RhMnHf$_{2}$ [P4/mmm], uniaxial strain ∥ [110]: -0.8%
functional: SevenNet-l3i5 (machine-learned potential)
average volume per atom: 16.9 Å3/atom

Ba$_{3}$Si$_{6}$O$_{9}$N$_{4}$ [P3]
functional: DFT (r2SCAN)
average volume per atom: 14.1 Å3/atom

LiCsS [P4/nmm]
functional: r²SCAN+D3(BJ)
average volume per atom: 25.5 Å3/atom

MgZn3O4 [I4/mmm]
functional: MACE-MPA-0 (machine-learned potential)
average volume per atom: 10.1 Å3/atom

Al$_{5}$InPAs$_{5}$ [Cm]
functional: GFN1-xTB (tight binding)
average volume per atom: 22.3 Å3/atom

GaInPSb [Pmm2], uniaxial strain ∥ [100]: +3%
functional: CHGNet 0.3.0 (machine-learned potential)
remark: doubtful: it relaxed to a cell whose proportions differ from the given one's by over 8%
average volume per atom: 27.6 Å3/atom

La$_{2}$GeO$_{7}$C [P-1]
functional: DFT (r2SCAN)
average volume per atom: 13.4 Å3/atom

C$_{4}$Cl$_{3}$CoO$_{4}$Ge [R3], at 1 gigapascals
functional: optB88-vdW
average volume per atom: 17.6 Å3/atom